Computed values

When NiO2 (P63mc) (at 300 K) is calculated with r2SCAN+U+rVV10, the median velocity of phonons carrying heat along the worst-conducting direction is 1.4 km/s and the median lifetime of phonons carrying heat along the worst-conducting direction is 29 ps.
We ran r2SCAN+rVV10 with HSE06 band edges on Rh(111) on Ca-ended CaSnO3(010) (orthorhombic perovskite structure) and found that its ΦBn is 0.81 eV.
We ran r2SCAN + SOC on hole carriers in tetragonal CdZnGe₂As₄ (I4̄, tetragonal) (remark: The undoped crystal's own electrons and holes change the coefficient by 10 μV/K or more up to 10¹⁹ per cm³ at 600 K and up to 10¹⁹ at 900 K, and the second set's often at heavier doping and lower temperature too. Those values, of which some even have their sign reversed, hang on the gap, and on giving electrons and holes the same relaxation time. r2SCAN usually makes a gap too narrow. HSE06 gives these bands a gap of 0.69 eV) and found that its S (300 K, doping 1e+18 cm⁻³) is 416 uV/K, its S (300 K, doping 1e+19 cm⁻³) is 238 uV/K, its S (300 K, doping 1e+20 cm⁻³) is 105 uV/K and its S (300 K, doping 1e+21 cm⁻³) is 43 uV/K.
We ran r²SCAN on tetragonal Zr-Pd-Ag compound Zr₄PdAg (P4/mmm, tetragonal) (remark: metallic, and in good metals electrons carry most of the heat) and found that its Pugh's ratio B/G is 2.60, its compressional wave velocity is 4.80 km/s, its vt is 2.42 km/s, its average sound velocity is 2.71 km/s, its Debye temperature is 294 K and its lower limit of lattice thermal conductivity is 0.71 W/(m K).